Simulation summary

When Hf2Ru3Sb2 (space group No. 160) is calculated with DFT (r2SCAN), the largest shear thickness coupling k2 is 0.3 %, the largest clamped film e31f is 0.43 C/m² and the largest harvesting figure is 0.5 GPa.

When L10 PdAg (space group No. 123) is calculated with r²SCAN+rVV10, the bulk modulus is 151 GPa.

When CaAgSb (space group No. 11) is calculated with r²SCAN+rVV10, the mean Bader basin volume (Ca) is 14.6 Å³, the mean Bader basin volume (Ag) is 23.0 Å³ and the mean Bader basin volume (Sb) is 35.7 Å³.

When Ag2TeI6 (space group R-3) is calculated with DFT (LDA), the hole mass (harmonic mean over directions) is 0.697 m_e.

When TiRh6Zn5 (space group Cmmm) is calculated with DFT (r2SCAN), the interband ε2 (0.5 eV) is 79, the interband ε2 (0.75 eV) is 35, the interband ε2 (1 eV) is 24, the interband ε2 (1.25 eV) is 21, the interband ε2 (1.5 eV) is 19 and the interband ε2 (2 eV) is 19.

We ran r²SCAN+U on BiCu2O2(AsO4) (space group No. 62) and found that its magnetic moment is 0.0 μB per atom.

When the point defect V_Sb in InSbS (space group No. 12) is calculated with r²SCAN+rVV10 with HSE06 band edges, the unpaired electrons (charge 0) is 1, the unpaired electrons (charge -1) is 0.00 and the unpaired electrons (charge -3) is 0.00.

When TeSe3O12 (space group No. 3) (sheared by +4.5% between the [001] and [010] axes) is calculated with DFT (PBEsol) (remark: without LO-TO splitting), the highest zone-center phonon is 733 cm⁻¹.